a learned potential gives amorphous Si88La12 oxynitride with 22% N a ρ of 3.002 g/cm³, an atom density of 72.383 atoms/nm³ and a mean cation coordination number of 4.319. r2SCAN predicts that ZnCu$_{22}$Yb$_6$ in R3m has a mass density of 9.54 g/cm³, a decomposition energy (negative if stable) of 32 meV/atom, an atomization energy per atom of 3.58 eV atom⁻¹ and an electronic density of states at the Fermi level N(E$_F$) of 0.55 per eV per atom. r2SCAN predicts that Mo$_4$N$_3$ in Imm2 has a mass density of 9.23 g/cm³, a decomposition energy (negative if stable) of 217 meV/atom, an atomization energy per atom of 5.52 eV atom⁻¹ and an electronic density of states at the Fermi level N(E$_F$) of 0.66 per eV per atom. r2SCAN gives Ni$_2$CaO$_4$ in Pnma a mass density of 5.41 g/cm³, a decomposition energy (negative if stable) of -9 meV/atom, an atomization energy per atom of 4.98 eV atom⁻¹ and an electronic density of states at the Fermi level N(E$_F$) of 0.28 per eV per atom. r²SCAN+rVV10 predicts that TiTeF8 in Pnma has a mass density of 3.73 g/cm³, a decomposition energy (negative if stable) of 14 meV/atom and an atomization energy per atom of 4.40 eV atom⁻¹. r2SCAN gives Ga$_4$N$_3$P in P$\bar{4}$3m a mass density of 5.465 g/cm³, a nearest-neighbor distance averaged over all atoms of 2.034 Å, a lattice parameter along the a axis of 4.746 Å and a ⟨d⟩ from the Ga site to its 4 NNs of 2.059 Å. r²SCAN+U+rVV10 predicts that Sr$_5$CuO$_9$ in P2/m has a mass density of 5.04 g/cm³ and a decomposition energy (negative if stable) of 40 meV/atom. r2SCAN gives Mo$_4$C in P2$_1$ a mass density of 9.56 g/cm³, a decomposition energy (negative if stable) of 36 meV/atom, an atomization energy per atom of 6.07 eV atom⁻¹ and an electronic density of states at the Fermi level N(E$_F$) of 0.56 per eV per atom. PBEsol predicts that Zr$_5$O$_2$ in C2/c has a mass density of 6.98 g/cm³, a decomposition energy (negative if stable) of 6 meV/atom and an electronic density of states at the Fermi level N(E$_F$) of 0.39 per eV per atom. HSE06 predicts that GaBiTa2O8 in Cm has a mass density of 8.486 g/cm³, a nearest-neighbor distance averaged over all atoms of 1.975 Å, a lattice parameter along the a axis of 12.71 Å, a cell length b of 3.832 Å, a c-axis lattice parameter of 6.177 Å and a conventional-cell β of 90.72 degrees. r2SCAN predicts that GaCsP$_2$ in Cmme has a mass density of 3.93 g/cm³, a decomposition energy (negative if stable) of 61 meV/atom and an atomization energy per atom of 3.09 eV atom⁻¹. r2SCAN predicts that corundum-type titanium(III) oxide in R$\bar{3}$c has a mass density of 4.63 g/cm³, a decomposition energy (negative if stable) of -21 meV/atom, an atomization energy per atom of 6.74 eV atom⁻¹ and an electronic density of states at the Fermi level N(E$_F$) of 0.21 per eV per atom. When it is measured, the density is 4.574 g/cm³ (X-ray) and the cohesive energy is 6.641 eV per atom (heats of formation).